HSE06 gives RaSrCu3AmO7 (space group Pmm2, no. 25) a calculated Eg of 0.0 eV.
r2SCAN gives LaMg8Ir4 (space group I4/mmm, no. 139) a compression modulus of 96 GPa.
r2SCAN+U ΔSCF, scaled to measurement gives GdAsO3 (space group Pnma) an estimated lowest 4f→5d absorption energy of Ce³⁺ of 2.86 eV.
r2SCAN shifted to the HSE06 gap gives CuTi2(PO4)3 (space group R-3c) a refractive index n (λ → ∞) of 1.95, a high-frequency dielectric constant of 3.81, a real part of the complex refractive index at 589 nm of 2.22, a birefringence in the long-wavelength limit of 0.209, a Δn at 589 nm of 0.464 and an energy at which direct absorption first reaches 1 per micrometre of 2.18 eV.